First-principles data

CoNi₄Pd₃ in #139 | DFT (r2SCAN) | mean Bader charge on cobalt atoms 0.34 e | mean Bader charge on nickel atoms 0.16 e | mean Bader charge on palladium atoms -0.33 e
TbPt₂In in #194 | DFT (r2SCAN) | mean Bader charge on terbium atoms 1.71 e | mean Bader charge on platinum atoms -1.17 e | mean Bader charge on indium atoms 0.64 e
CaSbO₂I in #11 | DFT (r2SCAN) | mean Bader charge on calcium atoms 1.59 e | mean Bader charge on antimony atoms 1.87 e | mean Bader charge on oxygen atoms -1.36 e | mean Bader charge on iodine atoms -0.74 e
Sr(AsF₆)F in #2 | DFT (r2SCAN) | mean Bader charge on strontium atoms 1.76 e | mean Bader charge on arsenic atoms 3.29 e | mean Bader charge on fluorine atoms -0.72 e
Au4ZnGa2 in R-3m | DFT (r2SCAN) | mean Bader charge on gold atoms -0.52 e | mean Bader charge on zinc atoms 0.65 e | mean Bader charge on gallium atoms 0.72 e
Ca₂Pd₃PtAl₄ in #115 | DFT (r2SCAN) | mean Bader charge on calcium atoms 1.44 e | mean Bader charge on palladium atoms -2.31 e | mean Bader charge on platinum atoms -2.30 e | mean Bader charge on aluminum atoms 1.59 e
InSbCl₆ in #143 | r2SCAN+rVV10 | mean Bader charge on indium atoms 1.74 e | mean Bader charge on antimony atoms 1.69 e | mean Bader charge on chlorine atoms -0.57 e
La₂AgAl₃ in #194 | DFT (r2SCAN) | mean Bader charge on lanthanum atoms 1.07 e | mean Bader charge on silver atoms -1.24 e | mean Bader charge on aluminum atoms -0.30 e
Cs₄MnGe₃Br₁₂ in #229 | r2SCAN+U+rVV10 | mean Bader charge on cesium atoms 0.86 e | mean Bader charge on manganese atoms 1.35 e | mean Bader charge on germanium atoms 1.01 e | mean Bader charge on bromine atoms -0.65 e
SrFe₆Ge₆ in #191 | DFT (r2SCAN) | mean Bader charge on strontium atoms 1.20 e | mean Bader charge on iron atoms 0.17 e | mean Bader charge on germanium atoms -0.37 e
Mg₃Ag₃Sn in #176 | DFT (r2SCAN) | mean Bader charge on magnesium atoms 1.52 e | mean Bader charge on silver atoms -0.81 e | mean Bader charge on tin atoms -2.12 e
RbPuH₂Br₈ in #2 | r2SCAN+rVV10 | mean Bader charge on rubidium atoms 0.88 e | mean Bader charge on plutonium atoms 2.04 e | mean Bader charge on hydrogen atoms 0.21 e | mean Bader charge on bromine atoms -0.42 e